Simulation summary

r²SCAN predicts that trigonal Mg<sub>3</sub>Mn<sub>2</sub>HgS<sub>6</sub> (space group P3m1, trigonal) (remark: not the ground state) has a volume of the conventional unit cell of 276.8 Å³ and a number of formula units Z of 1. r²SCAN gives trigonal HfGeSi<sub>2</sub>O<sub>8</sub> (space group P3, trigonal) a volume of the conventional unit cell (12 atoms) of 223.2 Å³. r²SCAN gives orthorhombic TiO<sub>2</sub> (space group Pnma, orthorhombic) a volume of the conventional unit cell of 196.7 Å³ and a number of atoms in the cell of 12. rev-vdW-DF2 gives h-BN (space group P6<sub>3</sub>/mmc, hexagonal) a volume of the conventional unit cell (4 atoms) of 35.97 Å³ and a volume per atom of 8.993 Å³. r²SCAN gives cubic Pd<sub>3</sub>In (space group Pm-3m, cubic) a volume of the conventional unit cell (Z = 1) of 63.94 Å³. r²SCAN gives hexagonal Y<sub>3</sub>PdAl<sub>5</sub> (space group P-62m, hexagonal) a volume of the conventional unit cell of 185.6 Å³ and a number of atoms in the cell of 9. r2SCAN+rVV10 predicts that monoclinic Mg<sub>5</sub>SiP<sub>2</sub> (space group C2/m, monoclinic) has a volume of the conventional unit cell of 687.4 Å³ and a number of formula units Z of 4. r2SCAN+D4 predicts that tetragonal Mg<sub>5</sub>Se<sub>2</sub>Te<sub>3</sub> (space group I-4m2, tetragonal) has a volume of the conventional unit cell of 605.1 Å³ and a number of formula units Z of 2. PET-OMAD-S (machine-learned potential) predicts that monoclinic HfSi<sub>3</sub>O<sub>8</sub> (space group C2, monoclinic) has a volume of the conventional unit cell (24 atoms) of 432.5 Å³ and a volume per atom of 18.02 Å³. GGA-PBEsol predicts that tetragonal MnPd<sub>5</sub>Ni<sub>6</sub> (space group P4/mmm, tetragonal) has a volume of the conventional unit cell (12 atoms) of 149.3 Å³. r²SCAN predicts that hexagonal V<sub>4</sub>GeSiC<sub>2</sub> (space group P-6m2, hexagonal) has a volume of the conventional unit cell (8 atoms) of 91.68 Å³. r²SCAN gives KInO2 (space group Fd-3m) a volume of the conventional unit cell of 910.1 Å³ and a number of atoms in the cell of 64. r²SCAN predicts that tetragonal Li<sub>2</sub>Cd<sub>3</sub>SiAs<sub>4</sub> (space group P-42m, tetragonal) has a volume of the conventional unit cell of 223.0 Å³ and a number of atoms in the cell of 10. vdW-DF3-opt1 predicts that La2IrNi2 (space group Immm) has a volume of the conventional unit cell (10 atoms) of 193.0 Å³. GGA-PBEsol gives rutile NbO<sub>2</sub> a volume of the conventional unit cell of 69.89 Å³ and a number of formula units Z of 2. r2SCAN+U predicts that FeSb(P2O7)2 (space group Pna21) has a volume of the conventional unit cell of 992.8 Å³, a number of atoms in the cell of 80 and a volume per atom of 12.41 Å³.